DFT results

According to r2SCAN+rVV10, tetragonal titanium hydride (101) grown on trigonal tin diselenide (0001) has a shortest distance across of 2.31 Å and an interface dipole of -1.29 eV. According to DFT-r2SCAN, CoIr2Ga3 [#123] has an electrons per atom (filled shells, Ga 4p) of 2.2 and a band centre from the Fermi level (filled shells, Ga 4p) of -5.11 eV. According to DFT-r2SCAN, a neutral In vacancy in LaNiIn [P-62m] (In-rich) has a unrelaxed formation energy of 2.21 eV and a change of net moment of 0.0 μB. According to DFT-PBEsol, MgMoF6 [#163] (+1.6% biaxial strain parallel to (0001)) has a volume of 13.3 Å³ per atom. At the DFT-HSE06 level, calcium orthosilicate (Ca2SiO4) [#11] shows a computed least direct gap of 5.99 eV and a computed band gap with spin-orbit coupling of 5.99 eV. According to r2SCAN+rVV10, C9H14N2O2S2 [P-1] has an elastic constant (C44) of 6.7 GPa, an elastic constant (C55) of 2.5 GPa, an elastic constant (C66) of 1.3 GPa, an elastic constant (C14) of -2.1 GPa, an elastic constant (C15) of 1.7 GPa and an elastic constant (C16) of -0.2 GPa. According to DFT-r2SCAN, TeOF2 [P21] has a mean Bader basin volume (Te) of 16.6 Å³, a mean Bader basin volume (O) of 14.5 Å³ and a mean Bader basin volume (F) of 15.1 Å³. According to DFT-r2SCAN, Ir2ZnGa [#225] has a density of states within about 0.2 eV of the Fermi level of 0.225 states/eV per atom and a mean Fermi velocity of 10.47 10⁵ m/s.